First-principles data

According to HSE06, triclinic Zn2GaF8 (P-1) has a maximum absolute site-projected moment within F spheres of 0.16 Bohr magnetons and a maximum absolute site-projected moment within Zn spheres of 0.15 Bohr magnetons. At the HSE06 level, monoclinic Li2Cr(AsO4)(CO3) (P2_1/m) shows a maximum absolute site-projected moment within Cr spheres of 2.44 Bohr magnetons. According to HSE06, MnNb3O6 (C2/m) has a maximum absolute site-projected moment within Mn spheres of 4.33 Bohr magnetons and a maximum absolute site-projected moment within Nb spheres of 0.21 Bohr magnetons. According to HSE06, tetragonal SrCrO3 (P4/mbm) has a maximum absolute site-projected moment within Cr spheres of 1.64 Bohr magnetons. Measurements on SrCrO3 (tetragonal perovskite, P4/mmm) find an ordered moment of 0.8 μB (for Cr, minority tetragonal phase). According to HSE06, tetragonal Cs3Ag2Cl2F5 (I4/mmm) has a maximum absolute site-projected moment within Ag spheres of 0.53 Bohr magnetons and a maximum absolute site-projected moment within Cl spheres of 0.15 Bohr magnetons. According to HSE06, orthorhombic Tl2NiO4 (Ima2) has a maximum absolute site-projected moment within Ni spheres of 1.72 Bohr magnetons. At the HSE06 level, CaBi2InO6 (R3) shows a maximum absolute site-projected moment within O spheres of 0.17 Bohr magnetons and a maximum absolute site-projected moment within Bi spheres of 0.12 Bohr magnetons. According to HSE06, monoclinic KMn(CO3)(PO4) (P2_1) has a maximum absolute site-projected moment within Mn spheres of 2.71 Bohr magnetons. At the HSE06 level, monoclinic Cs2MnI2Cl2 (C2/m) shows a maximum absolute site-projected moment within Mn spheres of 4.37 Bohr magnetons. According to HSE06, triclinic YbPd(CO3)2 (P-1) has a maximum absolute site-projected moment within Yb spheres of 0.96 Bohr magnetons and a maximum absolute site-projected moment within Pd spheres of 0.74 Bohr magnetons. At the HSE06 level, monoclinic RbCu3F6 (C2) shows a maximum absolute site-projected moment within Cu spheres of 0.60 Bohr magnetons. According to HSE06, tetragonal InCrAsO6 (P4_2nm) has a maximum absolute site-projected moment within Cr spheres of 1.76 Bohr magnetons. At the HSE06 level, Fr2MnF6 (Fm-3m) shows a maximum absolute site-projected moment within Mn spheres of 2.54 Bohr magnetons. According to HSE06, Sr2PdRhO6 (C2/m) has a maximum absolute site-projected moment within Rh spheres of 0.58 Bohr magnetons. At the HSE06 level, trigonal EuMn2O3 (P-3m1) shows a maximum absolute site-projected moment within Eu spheres of 6.69 Bohr magnetons, a maximum absolute site-projected moment within Mn spheres of 4.30 Bohr magnetons and a maximum absolute site-projected moment within O spheres of 0.13 Bohr magnetons. According to HSE06, monoclinic Cs6ZnFeO5 (Cm) has a maximum absolute site-projected moment within Fe spheres of 3.27 Bohr magnetons and a maximum absolute site-projected moment within O spheres of 0.14 Bohr magnetons. At the HSE06 level, triclinic Sr2ZrVO6 (P-1) shows a maximum absolute site-projected moment within V spheres of 0.78 Bohr magnetons. At the HSE06 level, monoclinic Na3Sc3MoO8 (C2/m) shows a maximum absolute site-projected moment within Mo spheres of 1.08 Bohr magnetons. At the HSE06 level, monoclinic SnVI4 (C2/m) shows a maximum absolute site-projected moment within V spheres of 2.72 Bohr magnetons.